Computed values

## LuGe in P-62m
r2SCAN meta-GGA results
bulk modulus: 80 GPa

## CsFeF3 in C2/c
r2SCAN+U results
saturation magnetisation μ_0M_s: 0.19 T
measured: CsFeF3 (6H, P63/mmc): saturation moment per atom = 0.28 μB

## Sr3GeSe4 in Pmm2
r2SCAN+rVV10 results
elastic stiffness C44: 15.7 GPa
elastic stiffness C55: 43.3 GPa
elastic stiffness C66: 18.9 GPa

## K2Cu3InF12 in C2/m
r2SCAN meta-GGA results
absolute value of the nuclear quadrupole coupling constant of indium: 281 MHz
maximum indium nuclear quadrupole resonance (NQR) frequency: 45.0 MHz

## Ti5CoSn3 in P63/mcm
r2SCAN meta-GGA results
calculated density: 6.83 g/cm3

## Cd3CoCl8 in R-3m
r2SCAN+U+rVV10 results
Co–Cl nearest-neighbor distance: 2.48 Å
Cd–Cl nearest-neighbor distance: 2.61 Å

## LaCoGeN in P4/nmm
r2SCAN+DMFT at 600 K with a fixed double counting results
magnetic-ion character at the poorer band edge in DMFT, set to 0 if gapless or if a wide band determines the gap: 0.00 %

## Sr8RhSi2O14 in C2
r2SCAN meta-GGA results
formation enthalpy: -2.95 eV atom⁻¹

## Mg2Au6Sn in C2/m
r2SCAN meta-GGA results
occupation n_5d per Au atom: 9.8
barycentre of the filled part of the Au 5d band referenced to the Fermi energy: -4.79 eV
occupation n_5s per Sn atom: 1.7
barycentre of the filled part of the Sn 5s band referenced to the Fermi energy: -7.67 eV
occupation n_5p per Sn atom: 3.3
barycentre of the filled part of the Sn 5p band referenced to the Fermi energy: -3.97 eV

## LiTl4AcO8 in R3m
r2SCAN meta-GGA results
calculated band gap with SOC: 0.00 eV

## NaAlVCl6 in P-31c
r2SCAN+U results
electron effective mass for density of states calculations: 15 m_0
300 K effective density of conduction-band states NC: 1.5e+21 cm⁻³
energy separation to the next conduction band of the same spin: 0.00 eV
effective mass of holes: 23 m_0
density-of-states mass md* for holes: 15 m_0
hole effective density of states (Nv) at 300 K: 1.4e+21 cm⁻³

## Au6Al2Ge in C2/m
r2SCAN meta-GGA results
occupation n_4p per Ge atom: 2.9
barycentre of the filled part of the Ge 4p band referenced to the Fermi energy: -4.15 eV

## Ba2GeSe4 in P21/m, hole-type charge carriers
HSE06 + spin-orbit coupling results
peak thermoelectric power factor per relaxation time at 300 K: 8.1 ×10¹⁰ W/(m K² s)
peak thermoelectric power factor per relaxation time at 600 K: 19 ×10¹⁰ W/(m K² s)
peak thermoelectric power factor per relaxation time at 900 K: 28 ×10¹⁰ W/(m K² s)

## Y5P4Se in Immm
r2SCAN meta-GGA results
ħω_p: 3.38 eV
√⟨v_F²⟩: 7.65 ×10⁵ m/s
ρλ: 33.8 ×10⁻¹⁶ Ω m²
plasma frequency along the direction where it is lowest: 2.90 eV
maximum Drude plasma frequency: 3.77 eV
resistivity scaling figure of merit ρλ for the best axis: 27.5 ×10⁻¹⁶ Ω m²

## K2TlSbCl6 in R3
r2SCAN+rVV10 results
average electron effective mass: 1.50 m_0

## Ag2Zn8Al3 in P2/m
r2SCAN meta-GGA results
occupation n_4d per Ag atom: 9.8
barycentre of the filled part of the Ag 4d band referenced to the Fermi energy: -5.80 eV
occupation n_3d per Zn atom: 10
barycentre of the filled part of the Zn 3d band referenced to the Fermi energy: -7.92 eV
occupation n_3p per Al atom: 3.0
barycentre of the filled part of the Al 3p band referenced to the Fermi energy: -4.18 eV

## KNiFe(PO4)2 in P21/c
r2SCAN+U results
local magnetic moment on Ni: -1.72 Bohr magnetons
local magnetic moment on Fe: 3.93 Bohr magnetons

## Cr2RuPt9 in P4/mmm
r2SCAN meta-GGA results
calculated electronic band gap: 0.00 eV

## Cmcm CaSO4(001) on Fm-3m CaF2(111)
r2SCAN+rVV10 results
work of interfacial separation: 0.617 J m⁻²
d_min (film–substrate): 2.13 Å
interface dipole Δ: 0.0216 eV

## ErVO4 in I41/amd, electrons
r2SCAN + spin-orbit coupling results
thermopower at 300 K for a doping level of 1e+18 cm⁻³: -517 uV/K
thermopower at 300 K for a doping level of 1e+19 cm⁻³: -321 uV/K
thermopower at 300 K for a doping level of 1e+20 cm⁻³: -141 uV/K
thermopower at 300 K for a doping level of 1e+21 cm⁻³: -38 uV/K

## Y3PtZn3 in Imm2
r2SCAN meta-GGA results
magnetic moment: 0.06 μ_B/atom

## hexagonal ZnTiO3, Mo incorporated on the Ti sublattice (MoTi), site fraction 1/8
r2SCAN meta-GGA results
cell parameter a: 5.087 Å
lattice parameter c: 13.90 Å
average distance from the dopant site to its 6 nearest neighbors: 2.028 Å
volume change per atom: 0.849 %

## GeSb2Te4 in R3m, Te self-interstitial (Te_i)
r2SCAN+rVV10 with HSE06 band edges results
remark: further charges may be stable
(0/2−) CTL above the VBM: 0.04 eV
(0/2−) CTL below the CBM: 0.36 eV

## Sr3CaHf4O12 in Pm, Al on Hf's site, site 2c at 0.99 0.25 0.47
r2SCAN with HSE06 band edges results
number of unpaired electrons per defect of charge +2: 1
number of unpaired electrons per defect of charge +1: 0.00
number of unpaired electrons per defect of charge 0: 1
number of unpaired electrons per defect of charge -1: 0.00

## 4H-SiC, hole-type charge carriers
PBEsol on HSE06 bands + spin-orbit coupling results
300 K effective mass for conductivity in the a direction: 1.2 m_0
transport effective mass in the c direction at 300 K: 1.4 m_0

## hexagonal Ti5Si3(10-11)/trigonal Si3N4(10-10)
r2SCAN+rVV10 results
remark: this method failed a lab check: work of separation
work of interfacial separation: 2.96 J m⁻²

## Rb2Sc2USe6 in C2/m
r2SCAN+rVV10 results
absolute value of the nuclear quadrupole coupling constant of scandium: 0.805 MHz
maximum scandium nuclear quadrupole resonance (NQR) frequency: 0.171 MHz

## LiTcO4 in P21/c
r2SCAN meta-GGA results
magnetic moment: 0.00 μ_B/atom

## Ni3V2O8 in Cmce, neutral O vacancy, site 16g at 0.23 0.12 0.5, O-rich
r2SCAN+U results
Δμ_tot: 0.0 Bohr magnetons

## C2H4O2N2 in P21/c
r2SCAN+rVV10 shifted to the HSE06 gap results
index of refraction at 18° to the a-axis for a wavelength of 589 nm: 1.48
refractive index along the b axis at 589 nm: 1.71
n(589 nm) at 38° from c: 1.97

## EuBr3·6H2O in P2/c
r2SCAN+rVV10 results
band-gap shift per unit pressure: 61.0 meV/GPa
calculated hydrostatic deformation potential of the gap (dE_g/dlnV): -1.28 eV
calculated dE_g^dir/d ln V: -1.21 eV
log-log slope of magnetic moment versus volume: 0.12
bulk modulus under hydrostatic loading: 21.0 GPa

## LiCrP2S7 in C2
r2SCAN+rVV10 results
energy above the convex hull: 62 meV per atom
atomization energy per atom: 3.69 eV atom⁻¹
calculated density: 2.07 g/cm3